Simulation summary

| crystal | space group | case | functional | result |
|---|---|---|---|---|
| Hf4Ge2CN | P-3m1 | - | r2SCAN | Im ε_inter at ħω = 3 eV 15; Im ε_inter at ħω = 5 eV 7.8 |
| GaAlP2S8 | No. 16 | n-type conduction | r2SCAN + SOC | thermopower at 900 K for a doping level of 1e+18 cm⁻³ -806 μV K⁻¹; thermopower at 900 K for a doping level of 1e+19 cm⁻³ -608 μV K⁻¹; thermopower at 900 K for a doping level of 1e+20 cm⁻³ -410 μV K⁻¹; thermopower at 900 K for a doping level of 1e+21 cm⁻³ -215 μV K⁻¹ |